{"formula": "indium tin molybdenum sulfide In3Sn2Mo2S4", "sg": "No. 166", "xc": "r2SCAN+rVV10", "cell volume V (hexagonal axes) [Å³]": 719.1, "number of formula units Z": 3}
{"formula": "Rb4PuO5", "sg": "I4", "xc": "DFT-r2SCAN", "cell volume V [Å³]": 418.0, "number of formula units Z": 2}